First-principles data

Bi2Mg2Sr (space group No. 139) ((001) in-plane biaxial strain of +2%) was studied in DFT (PBEsol), where its V/N equals 31.1 A^3/atom.